Calculated properties

Calculations on ScZrC in C2/m with r2SCAN yield a permittivity at 633 nm (ε1) of 0.59 and a permittivity at 633 nm (ε2) of 9.8.
With r2SCAN, we obtain for Sc₃AlO in Cmcm a permittivity at 633 nm (ε1) of 1.1 and a permittivity at 633 nm (ε2) of 13.
With r2SCAN, we obtain for MgTi₅Mn₄ in P4/mmm a permittivity at 633 nm (ε1) of 7.2 and a permittivity at 633 nm (ε2) of 24.
With r2SCAN, we obtain for YIn2 in Imma a permittivity at 633 nm (ε1) of 6.2 and a permittivity at 633 nm (ε2) of 23.
With r2SCAN, we obtain for RhPd6Pt in P4/mmm a permittivity at 633 nm (ε1) of -20 and a permittivity at 633 nm (ε2) of 22.
With r2SCAN, we obtain for LiRuIn₂ in Fm3̄m a permittivity at 633 nm (ε1) of -6.0 and a permittivity at 633 nm (ε2) of 13.
With r2SCAN, we obtain for Ba₃Pt₃Ga₈ in Immm a permittivity at 633 nm (ε1) of 1.5 and a permittivity at 633 nm (ε2) of 26.
With r2SCAN, we obtain for V₂W₆Al in C2/m a permittivity at 633 nm (ε1) of 4.3 and a permittivity at 633 nm (ε2) of 31.